{"formula": "monoclinic K3TiBr7", "sg": "Cm", "xc": "r2SCAN+rVV10 shifted to the HSE06 gap", "calculated absorption edge offset above E_g [eV]": 0.03, "direct absorption onset at α = 10 μm⁻¹ [eV]": 2.19, "photovoltaic efficiency limit of a 0.5 μm film from direct optical transitions [%]": 21.5}
{"formula": "rhombohedral SrPb2US6", "sg": "R3", "xc": "r2SCAN+rVV10 shifted to the HSE06 gap", "calculated absorption edge offset above E_g [eV]": 0.11, "direct absorption onset at α = 10 μm⁻¹ [eV]": 2.58, "direct optical absorption coefficient α at λ = 589 nm [per μm]": 0.00, "photovoltaic efficiency limit of a 0.5 μm film from direct optical transitions [%]": 16.8}
{"formula": "rhombohedral ordered K0.5Li0.5PbBr3", "sg": "R3", "xc": "r2SCAN shifted to the HSE06 gap with spin–orbit coupling", "calculated absorption edge offset above E_g [eV]": 0.03, "direct absorption onset at α = 10 μm⁻¹ [eV]": 3.24, "direct optical absorption coefficient α at λ = 589 nm [per μm]": 0.00, "photovoltaic efficiency limit of a 0.5 μm film from direct optical transitions [%]": 8.6}
{"formula": "monoclinic Sr6Bi2SbN", "sg": "P2_1/c", "xc": "r2SCAN shifted to the HSE06 gap with spin–orbit coupling", "calculated absorption edge offset above E_g [eV]": 0.02, "direct absorption onset at α = 10 μm⁻¹ [eV]": 1.71, "direct optical absorption coefficient α at λ = 589 nm [per μm]": 25, "photovoltaic efficiency limit of a 0.5 μm film from direct optical transitions [%]": 22.4}
{"formula": "hexagonal YVN2", "sg": "P6_3/mmc", "xc": "r2SCAN shifted to the HSE06 gap", "calculated absorption edge offset above E_g [eV]": 0.00, "direct absorption onset at α = 10 μm⁻¹ [eV]": 1.01, "direct optical absorption coefficient α at λ = 589 nm [per μm]": 47, "photovoltaic efficiency limit of a 0.5 μm film from direct optical transitions [%]": 28.1}
{"formula": "orthorhombic Cs2ZrAg2Po4", "sg": "C222", "xc": "r2SCAN+rVV10 shifted to the HSE06 gap", "calculated absorption edge offset above E_g [eV]": 0.51, "direct absorption onset at α = 10 μm⁻¹ [eV]": 2.49, "direct optical absorption coefficient α at λ = 589 nm [per μm]": 0.73, "photovoltaic efficiency limit of a 0.5 μm film from direct optical transitions [%]": 16.0}
{"formula": "rhombohedral KBiSe2", "sg": "R-3m", "xc": "r2SCAN+rVV10 shifted to the HSE06 gap", "calculated absorption edge offset above E_g [eV]": 0.53, "direct absorption onset at α = 10 μm⁻¹ [eV]": 2.49, "direct optical absorption coefficient α at λ = 589 nm [per μm]": 0.085, "photovoltaic efficiency limit of a 0.5 μm film from direct optical transitions [%]": 13.5}
{"formula": "monoclinic dimethyltellurium diiodide (C2H6TeI2)", "sg": "C2/c", "xc": "r2SCAN+rVV10 shifted to the HSE06 gap", "calculated absorption edge offset above E_g [eV]": 0.12, "direct absorption onset at α = 10 μm⁻¹ [eV]": 2.41, "direct optical absorption coefficient α at λ = 589 nm [per μm]": 0.00, "photovoltaic efficiency limit of a 0.5 μm film from direct optical transitions [%]": 15.4}
{"formula": "C20H10Cl2N2O2", "sg": "P-1", "xc": "r2SCAN+rVV10 shifted to the HSE06 gap", "calculated absorption edge offset above E_g [eV]": 0.14, "direct absorption onset at α = 10 μm⁻¹ [eV]": 2.22, "direct optical absorption coefficient α at λ = 589 nm [per μm]": 0.00, "photovoltaic efficiency limit of a 0.5 μm film from direct optical transitions [%]": 12.8}
{"formula": "orthorhombic K4As3", "sg": "Cmcm", "xc": "r2SCAN+rVV10 shifted to the HSE06 gap", "calculated absorption edge offset above E_g [eV]": 0.23, "direct absorption onset at α = 10 μm⁻¹ [eV]": 0.86, "photovoltaic efficiency limit of a 0.5 μm film from direct optical transitions [%]": 15.7}
{"formula": "orthorhombic V5O4(BO3)2", "sg": "P2_12_12", "xc": "r2SCAN+U shifted to the HSE06 gap", "calculated absorption edge offset above E_g [eV]": 0.01, "direct absorption onset at α = 10 μm⁻¹ [eV]": 1.92, "direct optical absorption coefficient α at λ = 589 nm [per μm]": 1.7, "photovoltaic efficiency limit of a 0.5 μm film from direct optical transitions [%]": 27.7}
{"formula": "triclinic RuMo2Te4", "sg": "P-1", "xc": "r2SCAN+rVV10 shifted to the HSE06 gap", "calculated absorption edge offset above E_g [eV]": 0.08, "direct absorption onset at α = 10 μm⁻¹ [eV]": 0.98, "direct optical absorption coefficient α at λ = 589 nm [per μm]": 37, "photovoltaic efficiency limit of a 0.5 μm film from direct optical transitions [%]": 9.0}